Calculations on FePt2(1 0 3) surface in I4/mmm with r²SCAN yield a γ_surf of 1.84 J m⁻².
Calculations on Ti5Si4(2 1 0) surface in P41212 with r²SCAN yield a γ_surf of 2.13 J m⁻².